First-principles data

Compound; Space group; Functional; Result
Zr2RhAs; No. 38; r²SCAN; "E_hull 87 meV atom⁻¹; cohesive energy of the solid 5.94 eV atom⁻¹; D(E_F) 0.77 per eV per atom; unrenormalised electronic heat capacity coefficient 7.28 mJ/(mol K²); volumetric mass density 8.03 g cm⁻³"
ErPdZn; P-62m; r²SCAN; "E_hull 14 meV atom⁻¹; D(E_F) 0.67 per eV per atom; unrenormalised electronic heat capacity coefficient 4.71 mJ/(mol K²); volumetric mass density 9.93 g cm⁻³"
Ti3Nb3Au2; No. 155; r²SCAN; "E_hull 0.0 meV atom⁻¹; cohesive energy of the solid 5.32 eV atom⁻¹; D(E_F) 0.54 per eV per atom; unrenormalised electronic heat capacity coefficient 10.16 mJ/(mol K²); volumetric mass density 9.93 g cm⁻³; DFT+SOC formation energy -0.335 eV atom⁻¹"
Pt2CuSn; No. 123; r²SCAN; "E_hull 60 meV atom⁻¹; cohesive energy of the solid 4.97 eV atom⁻¹; D(E_F) 0.29 per eV per atom; unrenormalised electronic heat capacity coefficient 2.72 mJ/(mol K²); volumetric mass density 15.28 g cm⁻³; DFT+SOC formation energy -0.309 eV atom⁻¹"